## KLaS2 (space group R-3m)
r2SCAN and r2SCAN+rVV10 results
highest LO frequency of the IR-active modes: 294 cm-1